MgHf$_2$O$_5$ (space group Cmcm), Mg self-interstitial by HSE06 (remark: further charges may be stable) -> (+2/0) thermodynamic transition level above the valence band edge 5.43 eV, (+2/0) thermodynamic transition level below the conduction band edge 1.02 eV
BaS$_3$ (space group P$\bar{4}$2$_1$m), S vacancy, 4e Wyckoff site, (x, y, z) = (0.18, 0.68, 0.48) by DD-RSH-CAM (remark: further charges may be stable) -> (+1/0) thermodynamic transition level above the valence band edge 0.46 eV, (+1/0) thermodynamic transition level below the conduction band edge 2.47 eV
Sr3P4 (space group Fdd2), interstitial H by HSE06 -> (+1/-1) thermodynamic transition level above the valence band edge 0.90 eV, (+1/-1) thermodynamic transition level below the conduction band edge 0.59 eV
CaAcAgTe3 (space group P21/m), Mg on Ac's site by r2SCAN+rVV10 with HSE06 band edges -> (0/-1) thermodynamic transition level above the valence band edge 0.04 eV, (0/-1) thermodynamic transition level below the conduction band edge 1.44 eV
2H-MoS$_2$ (space group P6$_3$/mmc), Mo-site Ti paired with a S vacancy by r2SCAN -> (0/-1) thermodynamic transition level above the valence band edge 0.03 eV, (-1/-2) thermodynamic transition level above the valence band edge 0.46 eV
Lu$_2$ZrO$_5$ (space group Cmcm), antisite Zr on the Lu sublattice by r2SCAN with HSE06 band edges (remark: further charges may be stable) -> (+1/0) thermodynamic transition level above the valence band edge 5.00 eV, (+1/0) thermodynamic transition level below the conduction band edge 0.80 eV
cubic Y$_2$O$_3$, Y-site Al paired with Y-site Ge by PBE0 -> (+2/+1) thermodynamic transition level above the valence band edge 1.31 eV, (+1/-1) thermodynamic transition level above the valence band edge 3.98 eV
ordered Cd$_{0.75}$Zn$_{0.25}$S (space group P$\bar{4}$3m), S-site F by r2SCAN with HSE06 band edges -> (+1/-1) thermodynamic transition level above the valence band edge 2.12 eV, (+1/-1) thermodynamic transition level below the conduction band edge 0.21 eV
Ca$_3$Al$_2$N$_4$ (space group C2/c), Ca-site Tb, 4e Wyckoff site, (x, y, z) = (0, 0.1, 0.25) by HSE06 (remark: further charges may be stable; 4f levels left out) -> (+1/0) thermodynamic transition level above the valence band edge 3.69 eV, (+1/0) thermodynamic transition level below the conduction band edge 0.06 eV
GaAlN2 (space group P3m1), interstitial H by r2SCAN with HSE06 band edges -> (+1/-1) thermodynamic transition level above the valence band edge 2.75 eV, (+1/-1) thermodynamic transition level below the conduction band edge 1.46 eV
β-HgS (space group F-43m), In on Hg's site by r2SCAN+rVV10 with HSE06 band edges (remark: Its formation energy is below zero at every Fermi level, so either the crystal takes up this defect in bulk, or a competing phase that would limit it isn't listed) -> (+1/0) thermodynamic transition level above the valence band edge 0.39 eV, (+1/0) thermodynamic transition level below the conduction band edge 0.00 eV
ordered CuAlSe$_{0.5}$S$_{1.5}$ (space group C2), Cu-site Cr by HSE06 -> (+1/0) thermodynamic transition level above the valence band edge 0.95 eV, (+1/0) thermodynamic transition level below the conduction band edge 1.90 eV, (0/-1) thermodynamic transition level above the valence band edge 2.83 eV, (0/-1) thermodynamic transition level below the conduction band edge 0.02 eV
HfO$_2$ (space group Pca2$_1$), Hf-site Mg paired with Hf-site Ti by PBE0 -> (-2/-3) thermodynamic transition level above the valence band edge 4.59 eV
CsPrS2 (space group R-3m), S vacancy by HSE06 (remark: further charges may be stable; 4f levels left out) -> (+2/+1) thermodynamic transition level above the valence band edge 2.20 eV, (+2/+1) thermodynamic transition level below the conduction band edge 0.81 eV
low quartz (SiO$_2$), O-site N paired with Si-site P by HSE06 -> (+1/0) thermodynamic transition level above the valence band edge 1.65 eV, (+1/0) thermodynamic transition level below the conduction band edge 6.14 eV
Pb2Ti3O8 (space group C2/m), Pb on Ti's site, site 4h at 0 0.26 0.5 by r2SCAN+rVV10 with HSE06 band edges (remark: further charges may be stable) -> (0/-2) thermodynamic transition level above the valence band edge 1.16 eV, (0/-2) thermodynamic transition level below the conduction band edge 1.66 eV